DFT results

1. Al1 Mn2 Na1 O6 (R3): r2SCAN meta-GGA unit cell volume (hexagonal axes) 280.8 Å³, number of atoms in the cell 30
2. Ta1 W3 (P4/mmm): DFT (PBEsol) unit cell volume 64.35 Å³, number of atoms in the cell 4, volume per atom 16.09 Å³
3. Al1 B1 N3 Sc1 (P3m1): DFT (PBE) unit cell volume 124.8 Å³, number of atoms in the cell 12
4. InGe3N3 (P21/c): r2SCAN meta-GGA unit cell volume (Z = 8) 899.9 Å³
5. Mo1 Po1 Se2 (P-6m2): r2SCAN+rVV10 unit cell volume (4 atoms) 99.44 Å³
6. Ba1 Ni1 O3 (R-3m): r2SCAN+U unit cell volume (hexagonal axes) 761.4 Å³, number of formula units Z 12, volume per atom 12.69 Å³
7. Au1 Br1 I2 (P-1): r2SCAN+rVV10 unit cell volume (8 atoms) 279.1 Å³
8. Ga4 Mo1 V1 Zr1 (I-4m2): HSE06 hybrid DFT unit cell volume 218.8 Å³, number of formula units Z 2
9. P1 Sn1 (I4mm): DFT (PBEsol) unit cell volume 86.57 Å³, number of formula units Z 2, volume per atom 21.64 Å³
10. Hg3 S4 Zn1 (I-42m): r2SCAN+rVV10 unit cell volume 381.3 Å³, number of formula units Z 2
11. Cd1 O2 Sn1 (P4mm): r2SCAN+D3(BJ) unit cell volume (Z = 1) 66.78 Å³
12. Ca5 Ir1 Si2 (Fmmm): r2SCAN meta-GGA unit cell volume 1680 Å³, number of formula units Z 8